{"compound": "TiHf5Zr3", "space_group": "P-62m, hexagonal", "method": "AM05", "unit cell volume [Å³]": 190.4, "number of formula units Z": 1, "volume per atom [Å³]": 21.15}